1. rocksalt americium monotelluride: r²SCAN bulk modulus K 39 GPa
2. Li4PdCrO6 [C2]: r²SCAN net spin moment 0.17 μB/atom
3. Y4ZrN5 [I4/m, no. 87]: HSE06 density of states N(E) averaged over approximately EF ± 0.2 eV 0.124 states/eV per atom
4. P4/nmm CaHCl(001) on P21/c Sr2B2O5(001): r²SCAN+rVV10 with HSE06 band edges VBO (CaHCl relative to Sr2B2O5) -0.72 eV, CBO (CaHCl relative to Sr2B2O5) -1.97 eV